chalcopyrite MgGeP2, carriers: holes by a thermal average over PBEsol's bands (fitted to HSE06's, with spin-orbit coupling) => conductivity effective mass of holes from the HSE06 band structure 0.480 mₑ
Be1 Cd3 S4 (P-43m, No. 215), carriers: holes by a thermal average over PBEsol's bands (fitted to HSE06's, with spin-orbit coupling) => conductivity effective mass of holes from the HSE06 band structure 1.549 mₑ